Compound  Space group  Case  observed  Functional  Remark  Result
Zn5TeSe4  No. 160  -  -  DFT-r2SCAN  -  k²_max (thickness-shear mode) 0.1 %; maximum e_31,f of a clamped film 0.05 C/m²; max. energy harvesting FoM 0 GPa
TiFeIrAl  No. 216  Ti monovacancy, in the growth that favours it most  -  r2SCAN with HSE06 band edges  -  defect formation energy of the -2 charge state for E_F at the valence band edge 4.45 eV; defect formation energy of the -3 charge state for E_F at the valence band edge 5.63 eV; defect formation energy of the -4 charge state for E_F at the valence band edge 6.65 eV
TaCo2  Fd-3m  on the lattice of PuCo2  -  DFT-PBEsol  -  lowest optical phonon frequency at Γ (imaginary shown as negative) -64.76 1/cm
3C-SiC  No. 216  Ru incorporated on the C sublattice, in the growth that favours it most  -  r2SCAN with HSE06 band edges  further charges may be stable  defect formation energy of the +3 charge state for E_F at the valence band edge 4.80 eV; defect formation energy of the +2 charge state for E_F at the valence band edge 4.45 eV; defect formation energy of the +1 charge state for E_F at the valence band edge 5.21 eV; defect formation energy of the 0 charge state for E_F at the valence band edge 5.97 eV; defect formation energy of the -1 charge state for E_F at the valence band edge 8.72 eV
Hf2TiN  No. 194  -  -  DFT-r2SCAN  -  lowest optical phonon frequency at Γ (imaginary shown as negative) 42.31 1/cm
Sr2La2Mg2TaSbO12(110) surface  No. 4  -  -  DFT-r2SCAN  may be polar  surface energy γ 1.64 J/m²
La3Au4In7  C2/m  -  -  DFT-r2SCAN  -  average Bader volume per La atom 23.5 Å3; average Bader volume per Au atom 27.6 Å3; average Bader volume per In atom 22.8 Å3
ScPd6Al5  No. 65  -  -  DFT-r2SCAN  -  C11 248 GPa; C12 86.7 GPa; C13 142 GPa; C22 250 GPa; C23 145 GPa; C33 192 GPa
InAlO3  P63/mmc  (10-11) surface, ending in half a plane of In over 2 O  -  DFT-r2SCAN  -  occupied surface-state energy relative to the VBM 0.46 eV; lowest empty surface level below the bottom of the conduction band 1.00 eV; mean of the two principal surface stresses (tension positive) 0.8 N/m
Sr2Pd6P3  P-62m  -  -  DFT-r2SCAN  -  CIE L* 76; a* 0.00; CIE b* 0.00; C*_ab 0.00
Ba4N2HI  R-3m  -  -  r2SCAN+rVV10 shifted to the HSE06 gap  -  calculated absorption edge offset above E_g 0.33 eV; optical absorption edge at 10 μm⁻¹ (direct transitions only) 2.85 eV; α_dir(589 nm) 0.28 per μm; ideal PCE at 0.5 μm absorber thickness (direct transitions only) 15.3 %
hexagonal Mg(10-10)/rutile IrO2(110)  -  -  -  r2SCAN+rVV10  -  work of separation 3.57 J/m²; minimum interfacial distance 1.93 Å; ΔΦ (Mg relative to IrO2) -2.39 eV
Hf6PdIn2  No. 189  -  -  DFT-r2SCAN  -  mean atoms-in-molecules (AIM) charge on Hf 0.88 e; mean atoms-in-molecules (AIM) charge on Pd -2.27 e; mean atoms-in-molecules (AIM) charge on In -1.49 e
LaRhAl6(001) surface  No. 123  half a plane of La termination above Al  -  DFT-r2SCAN  -  workfunction 3.26 eV
cubic SiGe(110)/hexagonal LiO(11-20) heterostructure  -  -  -  r2SCAN+rVV10 with HSE06 band edges  -  valence band offset of SiGe with respect to LiO 3.42 eV; conduction band offset of SiGe with respect to LiO 0.06 eV
YGe2  Cmcm  -  -  AM05  doubtful: it includes the strain energy of another functional's geometry  formation enthalpy -0.68 eV per atom
orthorhombic Pd7Se4(010)/cubic AlP(100)  -  -  -  r2SCAN+rVV10  -  minimum interfacial distance 2.29 Å; interface dipole -0.27 eV
Nb14WAl  No. 123  -  -  DFT-r2SCAN  -  D(E_F) with spin-orbit interaction 1.11 per eV per atom; cohesive energy including spin-orbit coupling 6.30 eV per atom
rutile SnO2  -  at 15 GPa  SnO2 (P42/mnm): band gap = 3.5 eV (n-type electrode)  GLLB-SC  -  calculated minimum direct energy gap 3.933 eV
Pd7Pt  No. 225  -  -  DFT-r2SCAN  -  μ_Pt 0.43 Bohr magnetons
K2BeS2  No. 72  -  -  r2SCAN shifted to the HSE06 gap  -  optical absorption edge at 1 μm⁻¹ (direct transitions only) 4.65 eV; calculated absorption edge offset above E_g 0.34 eV; optical absorption edge at 10 μm⁻¹ (direct transitions only) 5.06 eV; α_dir(589 nm) 0.00 per μm; ideal PCE at 0.5 μm absorber thickness (direct transitions only) 0.0 %
HgCdS2(010) surface  No. 31  half a plane of HgS termination above CdS, from the bulk band edges  -  r2SCAN+rVV10  -  E_vac − E_VBM 6.46 eV
C14H10N2  No. 14  -  -  SCAN+rVV10  -  calculated electronic band gap 2.71 eV
W2SeSTe2  No. 6  -  -  optB88-vdW  -  volume 23.5 Å³/atom
K2FePu3O12  C2/m  -  -  r2SCAN+U  -  net magnetization 0.56 Bohr magnetons per atom
RbAtBr4  No. 15  -  -  r2SCAN+rVV10 shifted to the HSE06 gap  -  refractive index n for 589 nm light polarised at 12° to the c axis 2.19; n_b(589 nm) 2.35; 589 nm refractive index along an indicatrix axis inclined at 20° to a 2.67
Ni2Pd9Pt  No. 123  -  -  DFT-r2SCAN  -  absolute local spin moment on Ni including SOC 1.12 Bohr magnetons; absolute local spin moment on Pt including SOC 0.33 Bohr magnetons; net spin moment μ_S from a spin-orbit calculation 5.40 μB per formula unit
Ba4InGa  P4/mmm  -  -  r2SCAN+rVV10  -  (ρλ)_max (worst transport axis) 103 ×10⁻¹⁶ Ω m²
Rb5Ce2F12  No. 12  -  -  r2SCAN+U  -  orbital-resolved DOS at E_F for Ce 5d (eV⁻¹ per Ce atom) 0.001; orbital-resolved DOS at E_F for Ce 4f (eV⁻¹ per Ce atom) 5.28; orbital-resolved DOS at E_F for F 2p (eV⁻¹ per F atom) 0.015
Cd4MgTe5  R3m  -  -  DFT-PBEsol  doubtful  average high-frequency dielectric constant 8.143; average lattice thermal conductivity at 300 K 4.434 W/(m K); in-plane (⊥ c) lattice thermal conductivity at 300 K 4.770 W/(m K); lattice thermal conductivity κ_L along c at 300 K 3.764 W/(m K); mean phonon thermal conductivity κ_ph at 300 K, excluding phonon-isotope scattering 4.505 W/(m K); directionally averaged long-wavelength refractive index 2.853
Ca2ScVO6  No. 14  at 300 K  -  DFT-r2SCAN  -  cubic anharmonicity of the forces at classical thermal amplitudes as a percentage of the harmonic term 15; percent of heat-carrying phonon scattering due to four-phonon processes 14; percentage contribution of tunneling to thermal conductivity 34
Sr2Zn2O2TeSe  No. 156  -  -  DFT-r2SCAN  -  average longitudinal optical (LO) phonon energy 34 meV